Computed values

- IrCaGe3 (I4mm): DFT-r2SCAN unscreened plasma energy of the conduction electrons 4.20 eV, smallest eigenvalue of the unscreened plasma frequency tensor 3.81 eV, lowest plasmon energy ħω_pl 17.17 eV, −ε′/ε″ (633 nm) 0.58, total solar absorptance of an opaque surface 41 %, visible light transmission (VLT) through a 10 nm film 33 %
- Sr2ZnGa3 (Cm): DFT-r2SCAN unscreened plasma energy of the conduction electrons 3.39 eV, smallest eigenvalue of the unscreened plasma frequency tensor 2.92 eV, lowest plasmon energy ħω_pl 12.07 eV, total solar absorptance of an opaque surface 46 %, visible light transmission (VLT) through a 10 nm film 16 %, width of the photon-energy range with hyperbolic dispersion 0.00 eV
- Au2MgSc2 (P4/mbm): DFT-r2SCAN unscreened plasma energy of the conduction electrons 3.99 eV, smallest eigenvalue of the unscreened plasma frequency tensor 3.58 eV, lowest plasmon energy ħω_pl 4.80 eV, width of the transparent window on the high-energy side of the plasmon 0.00 eV, −ε′/ε″ (633 nm) 0.33, total solar absorptance of an opaque surface 38 %
- Zr2As5 (Cmcm): r²SCAN+rVV10 unscreened plasma energy of the conduction electrons 4.06 eV, smallest eigenvalue of the unscreened plasma frequency tensor 1.17 eV, lowest plasmon energy ħω_pl 18.75 eV, total solar absorptance of an opaque surface 41 %, visible light transmission (VLT) through a 10 nm film 27 %, width of the photon-energy range with hyperbolic dispersion 0.49 eV
- RuMn3Ta4 (Pmmm): DFT-r2SCAN unscreened plasma energy of the conduction electrons 4.16 eV, smallest eigenvalue of the unscreened plasma frequency tensor 3.46 eV, lowest plasmon energy ħω_pl 22.31 eV, total solar absorptance of an opaque surface 45 %, visible light transmission (VLT) through a 10 nm film 12 %, width of the photon-energy range with hyperbolic dispersion 0.00 eV
- In8Ni3La3 (C2/m): DFT-r2SCAN unscreened plasma energy of the conduction electrons 2.72 eV, smallest eigenvalue of the unscreened plasma frequency tensor 2.12 eV, lowest plasmon energy ħω_pl 12.11 eV, −ε′/ε″ (633 nm) 0.07, total solar absorptance of an opaque surface 41 %, visible light transmission (VLT) through a 10 nm film 21 %
- In2Zn4Zr3 (C2/m): DFT-r2SCAN unscreened plasma energy of the conduction electrons 3.39 eV, smallest eigenvalue of the unscreened plasma frequency tensor 2.64 eV, lowest plasmon energy ħω_pl 14.52 eV, total solar absorptance of an opaque surface 50 %, visible light transmission (VLT) through a 10 nm film 29 %, width of the photon-energy range with hyperbolic dispersion 0.00 eV
- Ga4ScY (F-43m): DFT-r2SCAN unscreened plasma energy of the conduction electrons 4.17 eV, lowest plasmon energy ħω_pl 14.48 eV, total solar absorptance of an opaque surface 41 %, visible light transmission (VLT) through a 10 nm film 13 %, average interband ε₂ between 800 and 2500 nm 27
- BiPt2Se3 (P-3m1): r²SCAN+rVV10 unscreened plasma energy of the conduction electrons 4.58 eV, smallest eigenvalue of the unscreened plasma frequency tensor 4.38 eV, lowest plasmon energy ħω_pl 19.73 eV, −ε′/ε″ (633 nm) 0.06, total solar absorptance of an opaque surface 38 %, visible light transmission (VLT) through a 10 nm film 28 %
- AlPd8P2 (C2/m): DFT-r2SCAN unscreened plasma energy of the conduction electrons 3.93 eV, smallest eigenvalue of the unscreened plasma frequency tensor 3.57 eV, lowest plasmon energy ħω_pl 17.80 eV, −ε′/ε″ (633 nm) 0.24, total solar absorptance of an opaque surface 39 %, visible light transmission (VLT) through a 10 nm film 27 %
- RhMnZrHf (P4mm): DFT-r2SCAN unscreened plasma energy of the conduction electrons 3.08 eV, smallest eigenvalue of the unscreened plasma frequency tensor 2.45 eV, lowest plasmon energy ħω_pl 13.05 eV, total solar absorptance of an opaque surface 43 %, visible light transmission (VLT) through a 10 nm film 20 %, width of the photon-energy range with hyperbolic dispersion 0.00 eV
- Th2PbN2 (I4/mmm): DFT-r2SCAN unscreened plasma energy of the conduction electrons 2.61 eV, smallest eigenvalue of the unscreened plasma frequency tensor 1.20 eV, lowest plasmon energy ħω_pl 1.80 eV, width of the transparent window on the high-energy side of the plasmon 0.00 eV, total solar absorptance of an opaque surface 55 %, visible light transmission (VLT) through a 10 nm film 66 %
- Sn3PdY (I4mm): DFT-r2SCAN unscreened plasma energy of the conduction electrons 4.04 eV, smallest eigenvalue of the unscreened plasma frequency tensor 2.50 eV, lowest plasmon energy ħω_pl 12.92 eV, −ε′/ε″ (633 nm) 0.07, total solar absorptance of an opaque surface 37 %, visible light transmission (VLT) through a 10 nm film 15 %
- Ca2IrPdSn4 (Amm2): DFT-r2SCAN unscreened plasma energy of the conduction electrons 4.25 eV, smallest eigenvalue of the unscreened plasma frequency tensor 3.82 eV, lowest plasmon energy ħω_pl 13.50 eV, total solar absorptance of an opaque surface 45 %, visible light transmission (VLT) through a 10 nm film 30 %, width of the photon-energy range with hyperbolic dispersion 0.00 eV
- SnMoSb (Fddd): DFT-r2SCAN unscreened plasma energy of the conduction electrons 3.00 eV, smallest eigenvalue of the unscreened plasma frequency tensor 2.19 eV, lowest plasmon energy ħω_pl 18.00 eV, total solar absorptance of an opaque surface 48 %, visible light transmission (VLT) through a 10 nm film 23 %, width of the photon-energy range with hyperbolic dispersion 0.00 eV
- Al3IrLa (I4mm): DFT-r2SCAN unscreened plasma energy of the conduction electrons 4.65 eV, smallest eigenvalue of the unscreened plasma frequency tensor 3.66 eV, lowest plasmon energy ħω_pl 14.64 eV, −ε′/ε″ (633 nm) 0.31, total solar absorptance of an opaque surface 38 %, visible light transmission (VLT) through a 10 nm film 30 %
- AlAuZr2 (Pmmm): DFT-r2SCAN unscreened plasma energy of the conduction electrons 5.19 eV, smallest eigenvalue of the unscreened plasma frequency tensor 3.49 eV, lowest plasmon energy ħω_pl 15.05 eV, −ε′/ε″ (633 nm) 0.10, total solar absorptance of an opaque surface 41 %, visible light transmission (VLT) through a 10 nm film 28 %
- Y4LaSe5 (C2/m): DFT-r2SCAN unscreened plasma energy of the conduction electrons 4.96 eV, smallest eigenvalue of the unscreened plasma frequency tensor 4.69 eV, lowest plasmon energy ħω_pl 2.71 eV, width of the transparent window on the high-energy side of the plasmon 0.00 eV, −ε′/ε″ (633 nm) 1.6, total solar absorptance of an opaque surface 33 %
- Sc2Zr2CBi2 (I4/mmm): DFT-r2SCAN unscreened plasma energy of the conduction electrons 3.04 eV, smallest eigenvalue of the unscreened plasma frequency tensor 2.36 eV, lowest plasmon energy ħω_pl 16.55 eV, total solar absorptance of an opaque surface 51 %, visible light transmission (VLT) through a 10 nm film 34 %, width of the photon-energy range with hyperbolic dispersion 0.00 eV
- AuRhCa2 (P4/mmm): DFT-r2SCAN unscreened plasma energy of the conduction electrons 4.19 eV, smallest eigenvalue of the unscreened plasma frequency tensor 4.08 eV, lowest plasmon energy ħω_pl 10.96 eV, −ε′/ε″ (633 nm) 0.93, total solar absorptance of an opaque surface 32 %, visible light transmission (VLT) through a 10 nm film 40 %
- Hf2CP (R-3m): DFT-r2SCAN unscreened plasma energy of the conduction electrons 5.30 eV, smallest eigenvalue of the unscreened plasma frequency tensor 3.72 eV, lowest plasmon energy ħω_pl 20.14 eV, total solar absorptance of an opaque surface 51 %, visible light transmission (VLT) through a 10 nm film 32 %, width of the photon-energy range with hyperbolic dispersion 0.34 eV
- Au3In4 (C2/m): DFT-r2SCAN unscreened plasma energy of the conduction electrons 7.01 eV, smallest eigenvalue of the unscreened plasma frequency tensor 5.86 eV, lowest plasmon energy ħω_pl 9.70 eV, −ε′/ε″ (633 nm) 0.44, total solar absorptance of an opaque surface 24 %, visible light transmission (VLT) through a 10 nm film 15 %
- GaInScCa (P4mm): DFT-r2SCAN unscreened plasma energy of the conduction electrons 4.56 eV, smallest eigenvalue of the unscreened plasma frequency tensor 4.45 eV, lowest plasmon energy ħω_pl 12.49 eV, total solar absorptance of an opaque surface 42 %, visible light transmission (VLT) through a 10 nm film 20 %, width of the photon-energy range with hyperbolic dispersion 0.00 eV
- Sc3PS2 (Immm): DFT-r2SCAN unscreened plasma energy of the conduction electrons 5.16 eV, smallest eigenvalue of the unscreened plasma frequency tensor 4.37 eV, lowest plasmon energy ħω_pl 1.96 eV, width of the transparent window on the high-energy side of the plasmon 0.00 eV, total solar absorptance of an opaque surface 46 %, visible light transmission (VLT) through a 10 nm film 76 %